DFT results

iron monoaluminide (Pm-3m, #221) by EAM (force field) -> cell volume 26.91 Å³, number of formula units Z 1
Cu3N (Pm-3m) by r2SCAN+D4 -> cell volume (Z = 1) 53.76 Å³
FeCrO(PO4) (C2/c) by r2SCAN+U -> cell volume 352.0 Å³, number of atoms in the cell 32
Pd3PtSe4S4 (P-1) by DFT (PBEsol) -> cell volume 242.4 Å³, number of atoms in the cell 12
aluminium phosphide (Cmc2_1, #36) by r2SCAN meta-GGA -> cell volume 163.9 Å³, number of atoms in the cell 8
TaSnGaS5 (P4/nmm, #129) by r2SCAN+rVV10 -> cell volume 400.0 Å³, number of atoms in the cell 16
La4SrON4 (I4/m, #87) by r2SCAN meta-GGA -> cell volume (20 atoms) 369.2 Å³
PbNa2GeTe2Se2 (Fmm2, #42) by PET-MAD-S 1.6 (machine-learned potential) (remark: doubtful: it relaxed to a cell whose proportions differ from the given one's by over 8%) -> cell volume (Z = 4) 928.4 Å³, volume per atom 29.01 Å³